Calculated properties

When MnCr2TaO8 [Cmmm] is calculated with r²SCAN+U, the maximum spin moment within an atomic sphere is 2.55 μB.

When CsSr₂PuO₅ (cesium strontium plutonium oxide) [Immm, no. 71] is calculated with r²SCAN+U, the maximum spin moment within an atomic sphere is 2.78 μB.

When the Zr-Fe-Zn compound ZrFeZn₄ [F-43m, no. 216] is calculated with DFT-r2SCAN, the maximum spin moment within an atomic sphere is 2.61 μB.

We ran DFT-r2SCAN on Cr₂Pd₂C (chromium palladium carbide) [R-3m, no. 166] and found that its maximum spin moment within an atomic sphere is 1.89 μB.

We ran r²SCAN+rVV10 on Rb₂LiYbCl₆ (rubidium lithium ytterbium chloride) [Fm-3m, no. 225] and found that its maximum spin moment within an atomic sphere is 0.89 μB.

We ran DFT-r2SCAN on V2CoPd [P4/mmm] and found that its maximum spin moment within an atomic sphere is 1.31 μB.

We ran DFT-r2SCAN on the Ru-Cr-Sn compound Ru₂CrSn [Fm-3m, no. 225] and found that its maximum spin moment within an atomic sphere is 2.57 μB.

When K₂UZr₂S₆ (potassium uranium zirconium sulfide) [C2/m, no. 12] is calculated with r²SCAN+rVV10, the maximum spin moment within an atomic sphere is 2.23 μB.

We ran r²SCAN+U on Ba₃Ti₂VO₉ (barium titanium vanadium oxide) [C2/m, no. 12] and found that its maximum spin moment within an atomic sphere is 0.78 μB.

We ran DFT-r2SCAN on the Sc-Cr-Pt-Ga compound ScCrPt₄Ga₂ [P4/mmm, no. 123] and found that its maximum spin moment within an atomic sphere is 3.31 μB.

We ran r²SCAN+U on AlVSbO₆ [P4₂nm, no. 102] and found that its maximum spin moment within an atomic sphere is 0.82 μB, its avg. spin splitting (VBM − 1 eV to VBM) is 0.019 eV, its splitting between spin-up and spin-down bands averaged over the bottom 1 eV of empty states is 0.063 eV and its E(best non-AM order) − E(best AM order) is 1.3 meV per magnetic atom.

We ran DFT-r2SCAN on the Ni-Cu compound NiCu [P6₃/mmc, no. 194] and found that its maximum spin moment within an atomic sphere is 0.43 μB.

When Sr3OsN3 [Cmcm] is calculated with DFT-r2SCAN, the maximum spin moment within an atomic sphere is 0.28 μB.

When Mg₂AlCr₃S₈ (magnesium aluminum chromium sulfide) [R-3m, no. 166] is calculated with DFT-r2SCAN, the maximum spin moment within an atomic sphere is 2.79 μB.

We ran DFT-r2SCAN on the V-Pd-Pt compound VPd₄Pt₃ [Immm, no. 71] and found that its maximum spin moment within an atomic sphere is 1.34 μB.

When the V-Co-Al compound VCoAl [Cmcm, no. 63] is calculated with DFT-r2SCAN, the maximum spin moment within an atomic sphere is 0.62 μB.

When the Nb-Fe-Ga compound NbFeGa [P-62m, no. 189] is calculated with DFT-r2SCAN, the maximum spin moment within an atomic sphere is 2.23 μB.

When Ba2CuTeO6 [I4/mmm] is calculated with DFT-r2SCAN, the maximum spin moment within an atomic sphere is 0.66 μB.

We ran DFT-r2SCAN on the La-Co-Ru compound La₃CoRu [P2₁/m, no. 11] and found that its maximum spin moment within an atomic sphere is 1.15 μB.

We ran DFT-r2SCAN on the Ti-Mn-Al compound Ti₈MnAl₂ [Immm, no. 71] and found that its maximum spin moment within an atomic sphere is 0.97 μB.